With MACE-MPA-0 (machine-learned potential), we obtain for La<sub>3</sub>NOS<sub>2</sub> (100) (C2/m) (slab thickness = 7.8 Å) a surface energy of 1.11 J m⁻².

With DFT-r2SCAN, we obtain for Tm<sub>4</sub>NiHg (331) (F-43m) (non-spin-polarized) a surface energy of 1.28 J m⁻².

With DFT-r2SCAN, we obtain for K<sub>8</sub>NaAg<sub>7</sub>Bi<sub>8</sub>Cl<sub>40</sub> (20-1) (C2) (remark: perhaps lowered by a distortion) a surface energy of 0.17 J m⁻².

Calculations on Ba<sub>2</sub>UO<sub>2</sub>(PO<sub>4</sub>)<sub>2</sub> (20-1) (C2/m) (Ba termination above O) with DFT-r2SCAN yield a surface energy of 0.52 J m⁻².

Calculations on Mg<sub>2</sub>Cd<sub>3</sub>Se<sub>2</sub>Te<sub>3</sub> (100) (Imm2) (slab thickness = 4.5 Å) with DFT-HSE06 yield a surface energy of 0.25 J m⁻².

Calculations on Sc<sub>3</sub>Ni<sub>3</sub>Al (010) (Cmcm) (non-spin-polarized) with DFT-r2SCAN yield a surface energy of 1.57 J m⁻².

Calculations on Na<sub>3</sub>Sr<sub>2</sub>SbO<sub>6</sub> (10-1) (C2/m) with DFT-r2SCAN yield a surface energy of 0.68 J m⁻².

Calculations on the (11-20) surface of ZnBe4Te5 (R3m) with r2SCAN+rVV10 yield a surface energy of 0.51 J m⁻².

Calculations on MgHfO<sub>3</sub> (10-11) (R-3) (slab thickness = 8.7 Å) with HSEsol (remark: doubtful: it includes the strain energy of another functional's geometry) yield a surface energy of 1.68 J m⁻².

Calculations on ThP<sub>7</sub> (001) (P2<sub>1</sub>2<sub>1</sub>2<sub>1</sub>) (P termination above P and P) with DFT-r2SCAN yield a surface energy of 0.66 J m⁻².

Calculations on HfTiCu (110) (I4mm) (slab thickness = 8.6 Å) with AM05 (remark: doubtful: it includes the strain energy of another functional's geometry) yield a surface energy of 2.31 J m⁻².

Calculations on the (113) surface of Mg3Pd13Si2 (P4/mmm) with DFT-r2SCAN yield a surface energy of 1.53 J m⁻².

Calculations on the (221) surface of A15 Ti3Ir (Pm-3n) with DFT-PBEsol yield a surface energy of 2.34 J m⁻².

Calculations on the (20-1) surface of Zr2ON2 (C2/m) with DFT-r2SCAN yield a surface energy of 1.22 J m⁻².

With DFT-r2SCAN, we obtain for V<sub>8</sub>MoTc<sub>2</sub> (102) (C2/m) a surface energy of 3.22 J m⁻².

Calculations on Zr<sub>2</sub>NiP (100) (P2<sub>1</sub>/m) (non-spin-polarized) with DFT-r2SCAN yield a surface energy of 2.02 J m⁻².